First-principles data

crystal & symmetry & theory & remark & result \\
\hline
K2HfH6 & P-62m & r2SCAN & - & unit cell volume (Z = 1) 112.1 Å³ \\
Zn2GdSiGe & I4mm, No. 107 & PBEsol & - & unit cell volume 176.8 Å³; number of formula units Z 2; volume per atom 17.68 Å³ \\
wurtzite MnTe & P63mc, No. 186 & PET-OMat-S (machine-learned potential) & not the ground state & unit cell volume 129.3 Å³; number of atoms in the cell 4 \\
Sn2Cu2As3Sb & C2, No. 5 & MACE-MPA-0 (machine-learned potential) & - & unit cell volume 417.6 Å³; number of formula units Z 2 \\
calcium zinc silicide Ca3Zn2Si4 & C2/m, No. 12 & r2SCAN+rVV10 & - & unit cell volume 372.4 Å³; number of formula units Z 2 \\
Ni2Au & P-3m1 & PET-OMat-S (machine-learned potential) & - & unit cell volume 40.41 Å³; number of formula units Z 1; volume per atom 13.47 Å³ \\
nickel tin telluride Ni6SnTe2 & I4mm, No. 107 & r2SCAN & - & unit cell volume (Z = 2) 272.2 Å³ \\
MnRuNiGa & I-4m2 & PBEsol & - & unit cell volume (Z = 2) 99.78 Å³; volume per atom 12.47 Å³ \\
bismuth tungsten oxide Bi2WO6 & Cmce, No. 64 & PBEsol & - & unit cell volume (36 atoms) 480.8 Å³ \\
sodium cobalt chromium sulfide NaCo3CrS5 & Cm, No. 8 & r2SCAN & - & unit cell volume (Z = 2) 357.8 Å³ \\
bismuth tantalum oxide BiTaO4 & Pnna, No. 52 & BEEF-vdW & - & unit cell volume 347.8 Å³; number of atoms in the cell 24 \\
intermetallic YCuZn11 & C2/m, No. 12 & r2SCAN & - & unit cell volume (Z = 2) 386.4 Å³; volume per atom 14.86 Å³ \\